Crystal	Theory	Work per unit area to rigidly separate the interface [J/m2]	Equilibrium interlayer distance d_eq [Å]	Work function Φ of the contact [eV]	Shift of the vacuum level caused by the 2D overlayer [eV]
monolayer PtSe2 on CuZn(110)	r²SCAN+rVV10	0.873	2.41	4.80	0.0654